Formula	Space group	Case	Functional	Remark	Result	measured
Nb2Ru5CuB2	P4/mbm	99Ru Mössbauer spectrum	r2SCAN meta-GGA	-	mean isomer shift against Ru metal -0.15 mm/s	-
SrOs2O8	C2/m	-	HSE06 hybrid DFT	-	theoretical least direct gap 1.37 eV	-
NiPdPt2	P4/mmm	-	r2SCAN meta-GGA	-	nearest neighbours (Ni–Pt) 2.71 Å; nearest neighbours (Pd–Pt) 2.71 Å	-
LaAg4Ga2	Cmmm	-	r2SCAN meta-GGA	-	electrons per atom (filled shells, La 5d) 2.1; band centre from the Fermi level (filled shells, La 5d) -2.07 eV; electrons per atom (filled shells, La 4f) 0.1; band centre from the Fermi level (filled shells, La 4f) -1.72 eV; electrons per atom (filled shells, Ag 4d) 9.8; band centre from the Fermi level (filled shells, Ag 4d) -4.93 eV	-
Ba3SrFe2O9	P-3m1	-	r2SCAN+U	-	electron mass (in the ab plane) 2.2 m_e; electron mass (along c) 36 m_e	-
NaBa4Sb3O12	Im-3m	lanthanum substituting for barium	HSE06 hybrid DFT	further charges may be stable	transition level above valence band (+1/0) 3.58 eV; transition level below conduction band (+1/0) 0.00 eV	-
Y2MnCrO6	P21/c	(111) surface, ending in O over 3 O, from the bulk band edges	HSE06 hybrid DFT	-	surface ionization energy 6.30 eV	-
V4CoIr5	P4/mmm	-	r2SCAN + SOC	-	orbital moments (spins along a, Co) 0.091 μB	-
TbVB4	Pbam	-	r2SCAN meta-GGA	-	states at the Fermi level per eV per atom of its element (Tb 5d) 0.18; states at the Fermi level per eV per atom of its element (V 3d) 0.62; states at the Fermi level per eV per atom of its element (B 2p) 0.054	-
TlSiF5	Imm2	-	r2SCAN shifted to the HSE06 gap	-	onset of direct absorption at 1 per μm 6.98 eV; theoretical onset above band gap 0.44 eV; onset of direct absorption at 10 per μm 7.10 eV; direct absorption at 589 nm 0.00 per μm; efficiency of an ideal solar cell 0.5 μm thick by direct absorption 0.0 %	-
TiIr4Zn2Ga	P4/mmm	-	DFT-LDA	-	density of states within about 0.4 eV of the Fermi level 0.213 states/eV per atom	-
K3BiSc2Se6	C2/m	-	r2SCAN+rVV10	-	electron mass (at 12° from [101]) 1.2 m_e; electron mass (along b) 2.0 m_e; electron mass (at 18° from [10−1]) 2.1 m_e	-
Sc5Ru4Ga	Cmmm	-	r2SCAN meta-GGA	-	formation energy -0.64 eV per atom	-
VMoSi2	Pmm2	on the lattice of TiMoSi2	GGA-PBEsol	-	electron-phonon coupling constant λ 0.493; electrons' mean free path at 300 K 4.245 nm	-
PtTlH4	C2/c	-	r2SCAN meta-GGA	-	wavelength (dip in reflectance) 560 nm; reflectance (dip in reflectance) 21 %	-
Ag2HgSnTe2Se2	Fmm2	-	r2SCAN+rVV10	-	volume 30.4 Å³ per atom	-
β-Al1.25Ga0.75O3/β-Ga2O3 on β-Al0.75Ga1.25O3(001)	-	-	a dielectric-dependent hybrid + SOC	this method failed a lab check: barrier for holes	hole barrier from the first layer into the second -0.194 eV	-
CaV4O6	P21/m	-	r2SCAN+U	-	formation energy -2.54 eV per atom	-
SrAu2Ge2	I4/mmm	-	r2SCAN meta-GGA	-	shear modulus 29.2 GPa; Young's modulus 77.9 GPa; Poisson ratio 0.33; density 9.70 g/cm³; hydrostatic bulk modulus 77.7 GPa; universal anisotropy index 0.86	density = 9.89 g/cm³ (ThCr2Si2 type, X-ray density, X-ray diffraction)
Sr2Ru7O18	P-1	(1-11) surface, ending in 2 O (out of SrO6) over half a plane of Ru, half a plane of Ru, SrO4 (out of SrO6) and 3 O	r2SCAN meta-GGA	-	moment within spheres of topmost atoms (Ru) 0.30 μB	-
ZrSe2 on Sb2Te3	-	-	r2SCAN+rVV10 with HSE06 band edges	this method failed a lab check: barrier for holes	hole barrier from the lower sheet into the upper 0.658 eV	-
LiCd2GaS4	I-42m	+1.5% biaxial strain in the (001) plane	r2SCAN meta-GGA	-	lowest optical phonon at the zone centre (negative if imaginary) 67.06 cm⁻¹	-
FeAgGa	P4/nmm	-	r2SCAN meta-GGA	-	shear modulus 46.1 GPa; Young's modulus 122 GPa; Poisson ratio 0.33; density 8.91 g/cm³; hydrostatic bulk modulus 118 GPa; universal anisotropy index 0.91	-
GeSiS3	P21/c	-	G0W0 with spin-orbit coupling	-	theoretical band gap 3.31 eV	-